DFT results

## Ag3HO8Se2 (Cc)
r2SCAN meta-GGA results
total magnetic moment: 0.00 μB per formula unit

## I5InSi (Cmme)
r2SCAN+rVV10 results
total spin moment: 0.00 μB/formula unit

## Zr2Zn3Ga (R-3m)
r2SCAN meta-GGA results
total spin moment per formula unit: 0.00 μB

## Fe7Co2 intermetallic (P-3m1)
OFR2 results
magnetic moment: 20.99 μB per formula unit

## actinium aluminum oxide (AcAlO3) (Pm-3m)
r2SCAN+rVV10 results
net magnetic moment: 0.00 μB per formula unit

## Mn5Rh4Te5 (I-4)
r2SCAN meta-GGA results
net moment per formula unit: 21.21 μB

## CsSb3Te2 (C2)
r2SCAN+rVV10 results
magnetic moment: 0.00 μB per formula unit

## La2FeRu2 intermetallic (Immm)
r2SCAN meta-GGA results
net moment: 0.00 μB/formula unit

## lithium silver vanadium oxide (LiAg2VO4) (I-4)
r2SCAN meta-GGA results
magnetic moment per formula unit: 0.00 μB

## ReS3SeTi (R3m)
HSE06+D3(BJ) results
remark: another spin order may be lower
magnetic moment: 0.76 μB per formula unit

## lead thorium oxide (Pb2ThO4) (P4/nmm)
r2SCAN+U results
magnetic moment: 0.00 μB per formula unit

## W23TcN48 (C222)
r2SCAN meta-GGA results
total spin moment: 0.00 μB/formula unit

## silver copper chloride (Ag4CuCl7) (Cm)
r2SCAN+U+rVV10 results
net moment: 1.37 μB/formula unit

## sodium barium arsenide (NaBaAs) (P-62m)
r2SCAN meta-GGA results
total spin moment: 0.00 μB per formula unit

## sodium niobate (Pnma)
r2SCAN meta-GGA results
net moment per formula unit: 0.00 μB

## Sr2TiRuO6 (Fm-3m)
r2SCAN meta-GGA results
magnetic moment: 2.0 μB/formula unit

## Cr2SeTe (P4/mmm)
r2SCAN meta-GGA results
magnetic moment per formula unit: 8.0 μB

## cesium lithium zinc telluride (CsLiZn2Te3) (P42/mmc)
r2SCAN+rVV10 results
net magnetic moment: 0.00 μB per formula unit

## osmium beryllium boride (OsBe3B2) (Imm2)
r2SCAN meta-GGA results
total spin moment: 0.00 μB/formula unit

## Fe2Pd3Pt3 intermetallic (Fmm2)
DFT (PBE) results
remark: another spin order may be lower
magnetic moment: 7.88 μB per formula unit

## FePtNi2 intermetallic (Pmm2)
DFT (PBE) results
remark: another spin order may be lower
magnetic moment: 4.77 μB/formula unit

## ZrTi3Mn2 intermetallic (P4/mmm)
r2SCAN meta-GGA results
net magnetic moment: 0.43 μB per formula unit

## CN4Ti2V3 (P-6m2)
DFT (PBEsol) results
remark: another spin order may be lower
magnetic moment per formula unit: 0.87 μB

## potassium sodium chromium fluoride (K2NaCrF6) (Fm-3m)
PBE+U results
net magnetic moment: 3.0 μB per formula unit

## indium aluminum selenide (InAlSe2) (I4/mcm)
HSE06 hybrid DFT results
total magnetic moment: 0.00 μB per formula unit

## lanthanum gold nitride (La2AuN) (P63/mmc)
r2SCAN meta-GGA results
total spin moment per formula unit: 0.69 μB

## aluminum silicide (Al2Si) (P3)
r2SCAN meta-GGA results
magnetic moment per formula unit: 0.00 μB

## I2La2Sb (P-3m1)
vdW-DF3-opt2 results
net magnetic moment: 0.00 μB per formula unit

## BaSrCu intermetallic (Pm)
r2SCAN+rVV10 results
total spin moment: 0.10 μB per formula unit

## zirconium nitride (Zr14N15) (P-3m1)
r2SCAN meta-GGA results
net magnetic moment: 0.00 μB per formula unit

## yttrium cobalt silicide (YCo2Si2) (I4/mmm)
r2SCAN meta-GGA results
net magnetic moment: 0.00 μB per formula unit

## Zr4RuTe4 (I4/m)
r2SCAN meta-GGA results
remark: the magnetic order is undecided
total spin moment per formula unit: 0.00 μB